{"compound": "monoclinic Hg₂Cd₂SeTe₃", "space_group": "Pm, no. 6", "method": "SevenNet-0 (machine-learned potential)", "unit cell volume [Å³]": 281.7, "number of atoms in the cell": 8}
{"compound": "BaSnO2", "space_group": "Pmmn", "method": "r2SCAN+rVV10", "unit cell volume [Å³]": 189.8, "number of formula units Z": 2, "volume per atom [Å³]": 23.72}
{"compound": "Dion–Jacobson layered perovskite Nb₃Sr₂CsO₁₀", "method": "r2SCAN", "unit cell volume (16 atoms) [Å³]": 239.7, "volume per atom [Å³]": 14.98}
{"compound": "Na2CdPbS2Se2", "space_group": "Fmm2", "method": "r2SCAN", "unit cell volume (Z = 4) [Å³]": 945.2}
{"compound": "tetragonal BaS₃", "space_group": "P4̄2₁m, no. 113", "method": "SevenNet-0 (machine-learned potential)", "unit cell volume (Z = 2) [Å³]": 206.9, "volume per atom [Å³]": 25.86}
{"compound": "tetragonal NiPt₄Co₃", "space_group": "I4/mmm, no. 139", "method": "r2SCAN", "unit cell volume (Z = 2) [Å³]": 212.8}
{"compound": "monoclinic AgNa₄F₄Br", "space_group": "Cm, no. 8", "method": "PET-MAD-S 1.6 (machine-learned potential)", "unit cell volume [Å³]": 318.6, "number of formula units Z": 2, "volume per atom [Å³]": 15.93}
{"compound": "Sn2Ge2Sb5", "space_group": "R-3m", "method": "r2SCAN+rVV10", "unit cell volume (hexagonal axes, 27 atoms) [Å³]": 752.8}
{"compound": "triclinic (PH₄)Cl·3HF", "space_group": "P1, no. 1", "method": "r2SCAN+rVV10", "unit cell volume (Z = 1) [Å³]": 131.5}
{"compound": "orthorhombic Cu₂CsI₃", "space_group": "Cmcm, no. 63", "method": "vdW-DF-cx", "unit cell volume [Å³]": 802.8, "number of formula units Z": 4, "volume per atom [Å³]": 33.45}
{"compound": "tetragonal CdPt₁₀SbSi₂", "space_group": "I4/mmm, no. 139", "method": "PBEsol", "unit cell volume [Å³]": 439.6, "number of formula units Z": 2}
{"compound": "monoclinic Rh₂Ti", "space_group": "C2/m, no. 12", "method": "PBEsol", "unit cell volume (12 atoms) [Å³]": 168.2}